Calculated properties

According to r²SCAN, CuMgAs2O7 in P21/c has a vibrational Helmholtz free energy at 50 K of 75 meV/atom, a vibrational Helmholtz free energy at 100 K of 74 meV/atom, a vibrational Helmholtz free energy at 200 K of 65 meV/atom, a vibrational Helmholtz free energy at 298 K of 49 meV/atom, a vibrational Helmholtz free energy at 600 K of -34 meV/atom and a vibrational Helmholtz free energy at 1000 K of -199 meV/atom. At the r²SCAN level, BaLa4Si3O13 in P63 shows a formation enthalpy of -3.54 eV/atom. At the r²SCAN level, Y2RuIrZn in Imm2 shows a Vzz(Y) of -7.27 ×10²¹ V/m², an asymmetry parameter η of the Y EFG tensor of 0.53, a Vzz(Ru) of -11.1 ×10²¹ V/m², an unsigned quadrupole coupling constant (QCC) of Ru of 123 MHz and a highest pure quadrupole resonance frequency of ruthenium of 36.0 MHz. According to r2SCAN + spin-orbit coupling, free carriers (electrons) in cubic double perovskite Sr2ZnWO6 has a Seebeck coefficient at 600 K and a carrier concentration of 1e+18 cm⁻³ of -805 uV/K, a Seebeck coefficient at 600 K and a carrier concentration of 1e+19 cm⁻³ of -607 uV/K, a Seebeck coefficient at 600 K and a carrier concentration of 1e+20 cm⁻³ of -409 uV/K and a Seebeck coefficient at 600 K and a carrier concentration of 1e+21 cm⁻³ of -214 uV/K. According to r2SCAN+D3(BJ), MoW2N6 in C222 (external pressure of 0.5 GPa) (remark: doubtful) has a mean clamped-ion dielectric constant of 10.10 and a long-wavelength refractive index n∞ averaged over polarisation directions of 3.178. According to r²SCAN, Sr3Ge2B6O16 in P-1 has a C44 of 46.1 GPa, a C55 of 71.2 GPa, a C66 of 35.7 GPa, a C14 of -1.2 GPa, a C15 of -0.3 GPa and a C16 of 3.5 GPa. According to r2SCAN+D4, w-AlN has a formation enthalpy of -1.69 eV/atom. Experimentally, it has a formation enthalpy of -76.5 kcal/mol (298 K). At the r²SCAN level, BaZn3In2O7 in P63mc shows an E_hull of 28 meV/atom, a cohesive energy Ec of 4.29 eV/atom and a ρ of 6.20 g/cc. According to r2SCAN+rVV10, Tl3ZrBr7 in Cm has a shortest Zr–Br distance of 2.62 angstrom and a shortest Tl–Br distance of 2.95 angstrom. According to r2SCAN+rVV10, a bcc W(100)/monoclinic SrGeO3(10-1) stack has a minimum interfacial distance of 1.80 angstrom and an interface dipole Δ of 0.919 eV. According to r²SCAN, C13H15NO4S in P21 has an Eg (r2SCAN, no SOC) of 3.64 eV. At the r²SCAN level, Mg4TaPd5 in P4/mmm shows a Fermi-level density of states of 0.36 per eV per atom. According to r²SCAN, CoPtP in P4/nmm has an imaginary part of the interband dielectric function at 0.5 eV of 53, an imaginary part of the interband dielectric function at 0.75 eV of 31, an imaginary part of the interband dielectric function at 1 eV of 22, an imaginary part of the interband dielectric function at 1.25 eV of 29, an imaginary part of the interband dielectric function at 1.5 eV of 25 and an imaginary part of the interband dielectric function at 2 eV of 14. According to r2SCAN+rVV10, a fcc Al(110)/chalcopyrite MgGeP2(100) stack, fit 3 has a minimum interfacial distance of 2.26 angstrom and an interface dipole Δ of -1.18 eV. At the r²SCAN level, Ca3MgAg3 in C2/m shows a cell volume per atom of 26.4 Å³ per atom. At the r²SCAN level, Sr3ScTa2O9 in P-3m1 shows an electronic density of states N(EF) with SO coupling of 0.21 per eV per atom.